Simulation summary

r2SCAN+U+rVV10 gives K3MgMn2Cl9 [P-3m1] a Mg-site Vzz of 0.012 ×10²¹ V/m², an electric field gradient asymmetry η at the magnesium nucleus of 0.00, a magnitude of e²qQ/h at the Mg site of 0.057 MHz, a highest NQR transition frequency for Mg of 0.017 MHz, a Mn-site Vzz of -0.011 ×10²¹ V/m² and an electric field gradient asymmetry η at the manganese nucleus of 0.00.
SevenNet-0 (machine-learned potential) predicts that B₄Rh₂Ta [Immm] (on the lattice of TaCo2B4) has a shear modulus (VRH average) of 78.63 GPa, a polycrystalline Young's modulus (Hill) of 223.4 GPa, a polycrystalline Poisson's ratio ν (Hill average) of 0.421, an isotropic aggregate VP of 6.973 km/s, a polycrystalline transverse sound velocity of 2.579 km/s and a Debye temperature derived from elastic moduli of 425.0 K.
r²SCAN gives GeIr₄MgZn₂ [P4/mmm] an elastic constant C11 of 375 GPa, an elastic constant C12 of 135 GPa, an elastic constant C13 of 156 GPa, an elastic constant C33 of 321 GPa, an elastic constant C44 of 114 GPa and an elastic constant C66 of 93.7 GPa.
r2SCAN + SOC gives n-type conduction in indium(I) chloride (InCl) [Cmcm] a thermoelectric power (TEP) at 300 K with doping of 1e+18 per cubic centimetre of -463 μV K⁻¹, a thermoelectric power (TEP) at 300 K with doping of 1e+19 per cubic centimetre of -272 μV K⁻¹, a thermoelectric power (TEP) at 300 K with doping of 1e+20 per cubic centimetre of -112 μV K⁻¹ and a thermoelectric power (TEP) at 300 K with doping of 1e+21 per cubic centimetre of -30 μV K⁻¹.